Calculated properties

With r2SCAN+rVV10 shifted to the HSE06 gap, we obtain for Rb4Br3Cl [Pm-3m] a photon energy at which the direct absorption coefficient reaches 10 μm⁻¹ of 6.48 eV, an α_dir(589 nm) of 0.00 per μm and a theoretical maximum power conversion efficiency of a 0.5 μm thick solar cell from direct absorption of 0.0 %. With r2SCAN shifted to the HSE06 gap, we obtain for ordered K0.25Na0.75CdF3 [Im-3] a photon energy at which the direct absorption coefficient reaches 10 μm⁻¹ of 7.07 eV, an α_dir(589 nm) of 0.00 per μm and a theoretical maximum power conversion efficiency of a 0.5 μm thick solar cell from direct absorption of 0.0 %. Calculations on FrLa3F10 [Fm-3m] with r2SCAN shifted to the HSE06 gap yield a photon energy at which the direct absorption coefficient reaches 10 μm⁻¹ of 9.28 eV, an α_dir(589 nm) of 0.00 per μm and a theoretical maximum power conversion efficiency of a 0.5 μm thick solar cell from direct absorption of 0.0 %. With r2SCAN+U shifted to the HSE06 gap, we obtain for Co3OF5 [Amm2] a photon energy at which the direct absorption coefficient reaches 10 μm⁻¹ of 3.11 eV and an α_dir(589 nm) of 0.00 per μm. With r2SCAN+U shifted to the HSE06 gap, we obtain for spinel Li2ZnMn3O8 a photon energy at which the direct absorption coefficient reaches 10 μm⁻¹ of 4.11 eV, an α_dir(589 nm) of 0.00 per μm and a theoretical maximum power conversion efficiency of a 0.5 μm thick solar cell from direct absorption of 0.4 %. With r2SCAN shifted to the HSE06 gap, we obtain for Pu2F5 [C2/c] a photon energy at which the direct absorption coefficient reaches 10 μm⁻¹ of 1.53 eV, an α_dir(589 nm) of 31 per μm and a theoretical maximum power conversion efficiency of a 0.5 μm thick solar cell from direct absorption of 26.7 %. Calculations on K3P6N11 [P4132] with r2SCAN shifted to the HSE06 gap yield a photon energy at which the direct absorption coefficient reaches 10 μm⁻¹ of 6.71 eV, an α_dir(589 nm) of 0.00 per μm and a theoretical maximum power conversion efficiency of a 0.5 μm thick solar cell from direct absorption of 0.0 %. Calculations on pyrochlore La2Ti2O7 [Fd-3m] with r2SCAN shifted to the HSE06 gap yield a photon energy at which the direct absorption coefficient reaches 10 μm⁻¹ of 4.66 eV, an α_dir(589 nm) of 0.00 per μm and a theoretical maximum power conversion efficiency of a 0.5 μm thick solar cell from direct absorption of 0.0 %. Calculations on Cs6O(AsO4)Br [F-43m] with r2SCAN+rVV10 shifted to the HSE06 gap yield a photon energy at which the direct absorption coefficient reaches 10 μm⁻¹ of 4.17 eV, an α_dir(589 nm) of 0.00 per μm and a theoretical maximum power conversion efficiency of a 0.5 μm thick solar cell from direct absorption of 1.7 %. Calculations on Cm2Sn2O7 [Fd-3m] with r2SCAN shifted to the HSE06 gap yield a photon energy at which the direct absorption coefficient reaches 10 μm⁻¹ of 5.41 eV, an α_dir(589 nm) of 0.00 per μm and a theoretical maximum power conversion efficiency of a 0.5 μm thick solar cell from direct absorption of 0.0 %. With r2SCAN shifted to the HSE06 gap, we obtain for CsAgF5 [Immm] a photon energy at which the direct absorption coefficient reaches 10 μm⁻¹ of 1.43 eV and a theoretical maximum power conversion efficiency of a 0.5 μm thick solar cell from direct absorption of 31.2 %. Calculations on ZnF2 [Pa-3] with r2SCAN shifted to the HSE06 gap yield a photon energy at which the direct absorption coefficient reaches 10 μm⁻¹ of 7.77 eV, an α_dir(589 nm) of 0.00 per μm and a theoretical maximum power conversion efficiency of a 0.5 μm thick solar cell from direct absorption of 0.0 %.